DFT results

[r²SCAN] Sc2Pt2Ga3Al [Cm], neutral Sc vacancy (next to 3 Al, 7 Ga and 3 Pt), 32-atom cell: DOS near E_F (about ±0.4 eV) = 0.438 states/eV per atom
[r²SCAN] Sc2InSe [P63/mmc], Pb substituting for In, 1 in 8: DOS near E_F (about ±0.4 eV) = 0.537 states/eV per atom
[HSE06+D3(BJ)] 4Hb-TaSe₂ [P6₃/mmc, #194]: DOS near E_F (about ±0.4 eV) = 0.427 states/eV per atom
[HSE] AgPd₂Sc₂ [P4/mbm, #127], neutral Sc-on-Ag antisite defect, 30-atom host supercell: DOS near E_F (about ±0.4 eV) = 0.577 states/eV per atom
[r²SCAN] Ru₆TaTi₅ [Cmmm, #65], (100) biaxial strain, ε = -1%: DOS near E_F (about ±0.4 eV) = 0.402 states/eV per atom, E_strained − E_unstrained = 4.271 meV per atom, avg. in-plane stress (+ = tension) = -4.339 GPa
[mBEEF] CuV₄Te₈ [F4̄3m, #216]: DOS near E_F (about ±0.4 eV) = 0.464 states/eV per atom, spin polarization near E_F = 31.20 %, largest local spin magnetic moment μ_spin = 1.965 μ_B
[GFN1-xTB (tight binding)] TaW3S5Se3 [P3m1], Mo substituting for W (site 1 of 3), 1 in 9: DOS near E_F (about ±0.4 eV) = 0.297 states/eV per atom
[LDA] Rh₄SrBaGe₂As₂ [Amm2, #38]: DOS near E_F (about ±0.4 eV) = 0.477 states/eV per atom
[mBEEF] In₃Y₉O₂ [P3̄m1, #164], neutral Y monovacancy (14-fold site), 28-atom host supercell: DOS near E_F (about ±0.4 eV) = 0.785 states/eV per atom
[r²SCAN] La4Rh4InGa [C2/m]: DOS near E_F (about ±0.4 eV) = 0.696 states/eV per atom
[PBEsol+SOC] Zn₁₂Mn [Im3̄, #204]: DOS near E_F (about ±0.4 eV) = 0.418 states/eV per atom, largest local spin magnetic moment μ_spin = 2.772 μ_B, largest orbital moment magnitude on any atom = 0.014 μ_B
[LDA] β1-Cu3Al [Fm-3m], Ru substituting for Al, 1 in 8: DOS near E_F (about ±0.4 eV) = 0.336 states/eV per atom
[HSE] Zn₂CuPd [P4/mmm, #123], In dopant on a Pd site, substitution level 1/8: DOS near E_F (about ±0.4 eV) = 0.240 states/eV per atom
[BEEF-vdW] CoNi4Ir7 [Cmmm]: DOS near E_F (about ±0.4 eV) = 1.371 states/eV per atom
[vdW-DF3-opt1] mu-Ni₆Ta₇: DOS near E_F (about ±0.4 eV) = 0.938 states/eV per atom
[r²SCAN] Ni₃CoPd₂Ir₂Si₄ [Fmm2, #42]: DOS near E_F (about ±0.4 eV) = 0.489 states/eV per atom, G_H = 76.40 GPa, E_Hill = 206.6 GPa, IrPdNi₂Si₂–IrPdCo₂Si₂ mixing energy (P4mm endmembers as reference) = 2.484 meV per atom, VRH Poisson's ratio = 0.352, polycrystalline longitudinal sound velocity = 5.618 km/s
[GGA-PBEsol] AgAu₂Y₃Cd₂Mg [Ama2, #40]: DOS near E_F (about ±0.4 eV) = 0.670 states/eV per atom, relative energy vs. the Amm2 ordering with 67% heteroatomic pairs = 2.735 meV per atom
[HISS] NbTaS₄ [R3m, #160], SL with (m, n) = (2, 2): DOS near E_F (about ±0.4 eV) = 0.448 states/eV per atom
[MVS] Fe₉Se₁₀ [P1̄, #2]: DOS near E_F (about ±0.4 eV) = 0.718 states/eV per atom, spin polarization near E_F = -18.67 %, largest local spin magnetic moment μ_spin = 3.460 μ_B
[vdW-DF-cx] Fe₂ZnO₄ [Imma, #74]: DOS near E_F (about ±0.4 eV) = 0.216 states/eV per atom, spin polarization near E_F = 20.76 %, largest local spin magnetic moment μ_spin = 3.693 μ_B [experiment: Fe2ZnO4 (Fd-3m): ordered moment = 4 μB (for Fe, 4.2 K)]
[GGA-PBEsol] Mo4GaS8 [F-43m], W substituting for Mo, 25% W: DOS near E_F (about ±0.4 eV) = 0.518 states/eV per atom
[WC] Al₂Ru₃Ge [P2/m, #10]: DOS near E_F (about ±0.4 eV) = 0.581 states/eV per atom
[GGA-PBEsol] L12 TaRh3 [Pm-3m], Pd substituting for Rh, 1 in 24: DOS near E_F (about ±0.4 eV) = 0.615 states/eV per atom
[BLYP] InLa₂SrN [P4/mmm, #123]: DOS near E_F (about ±0.4 eV) = 0.647 states/eV per atom